According to GGA-PBEsol, B2 MnPd in Pm-3m (remark: not the ground state) has a cell volume V (Z = 1) of 28.91 Å³ and a volume per atom of 14.45 Å³. At the GGA-PBEsol level, MgMnPd6 in I4mm shows a volume of the conventional unit cell of 233.8 Å³ and a number of atoms in the cell of 16. At the r²SCAN level, Li2CuMgF6 in P1 shows a cell volume of 101.2 Å³ and a number of atoms in the cell of 10. At the r²SCAN level, BaTaBiO6 in P312 shows a cell volume V (Z = 1) of 149.7 Å³.